First-principles data

compound & symmetry & case & theory & result \\
\hline
LiWF$_{4}$ & P2/c & - & r²SCAN+U & mass per unit volume 6.31 g/cc; E$_{hull}$ (compound itself excluded from the hull) 77 meV/atom \\
Si$_{3}$(NH$_{3}$)H$_{3}$NBr$_{6}$ & Cm & - & r²SCAN+D4 & mass per unit volume 2.58 g/cc; E$_{hull}$ (compound itself excluded from the hull) 74 meV/atom \\
Ba$_{3}$NiS$_{5}$ & I4/mcm & - & r²SCAN & heat of formation -1.6 eV/atom \\
LiBiCl$_{2}$Br$_{2}$ & Cmmm & sheet, 5-layer stack & MACE-MPA-0+D3(BJ) (machine-learned potential) & cleaving energy 0.2 J/m² \\